First-principles data

crystal & symmetry & functional & result \\
\hline
Li$_{3}$FeAl$_{2}$O$_{6}$ & C2/m, #12 & r2SCAN+U & unit cell volume (24 atoms) 201.6 Å³ \\
Ni$_{5}$Pt$_{2}$Cu$_{2}$ & C2/m, #12 & DFT (r2SCAN) & unit cell volume 214.6 Å³; number of atoms in the cell 18 \\